DFT results

r2SCAN+rVV10 run on magnesium tin nitride(110) surface (Pna2₁, orthorhombic) finished: γ_surf = 1.9 J/m²
r2SCAN run on SrPtGe (P213), (110) surface, ending in Sr over SrPtGe finished: γ_surf = 1.0 J/m²
LDA run on copper(I) telluride(001) surface (C2/m, monoclinic) finished: γ_surf = 0.1 J/m²
PBEsol run on Hf4 N5 Nb1(001) surface (I4/m, tetragonal), 9.0 Å thick finished: γ_surf = 1.7 J/m²
r2SCAN run on Ba1 Mg1 O2(010) surface (Pnma, orthorhombic), 5.2 Å thick (remark: doubtful: it includes the strain energy of another functional's geometry) finished: γ_surf = 1.3 J/m²
r2SCAN run on In2 Ti1(114) surface (I4₁/amd, tetragonal) finished: γ_surf = 0.8 J/m²
r2SCAN+rVV10 run on Ag2 Hg1 Se3 Si1 Te1(111) surface (Cm, monoclinic) finished: γ_surf = 0.4 J/m²
vdW-DF2 run on As2 Ga1 In2 Sb1(10-10) surface (P-3m1, trigonal), 6.8 Å thick (remark: doubtful: it includes the strain energy of another functional's geometry) finished: γ_surf = 0.0 J/m²